* Sc<sub>2</sub>YS (R-3m): hybrid DFT (HSE06) cell volume (hexagonal axes, Z = 3) 287.7 Å³
* NiAs-type aluminum arsenide (P6<sub>3</sub>/mmc): PET-OMat-S (machine-learned potential) cell volume (4 atoms) 74.85 Å³, volume per atom 18.71 Å³
* vanadium monoselenide (VSe) (P6<sub>3</sub>/mmc): DFT (PBEsol) (remark: not the ground state) cell volume (Z = 2) 66.50 Å³
* Zr<sub>5</sub>Sb<sub>3</sub>As (P6<sub>3</sub>/mcm): r²SCAN+rVV10 cell volume 379.8 Å³, number of atoms in the cell 18
* Li<sub>2</sub>HgSiTe<sub>4</sub> (I-42m): HSE06+D3 cell volume (Z = 2) 451.0 Å³, volume per atom 28.19 Å³
* Mn<sub>3</sub>Co<sub>4</sub>Ru<sub>2</sub>Bi<sub>3</sub> (Imm2): MACE-MPA-0 (machine-learned potential) cell volume (Z = 2) 364.0 Å³
* Cs2SiS3 (C2/m): r²SCANh cell volume 808.3 Å³, number of formula units Z 4, volume per atom 33.68 Å³
* Ag<sub>3</sub>NbS<sub>3</sub>Se (R3m): r²SCAN+SOC cell volume (hexagonal axes) 675.3 Å³, number of atoms in the cell 24
* RbAuH<sub>2</sub>I<sub>4</sub> (I222): vdW-DF3-opt2 cell volume 521.0 Å³, number of atoms in the cell 16
* NiPd (P4/nmm): DFT (r2SCAN) cell volume (Z = 4) 103.1 Å³
* BaMg<sub>2</sub>AgSi (I4mm): PET-OMAD-S (machine-learned potential) cell volume 244.9 Å³, number of formula units Z 2
* MgCuO2 (P-4m2): DFT (PBEsol) cell volume (4 atoms) 42.47 Å³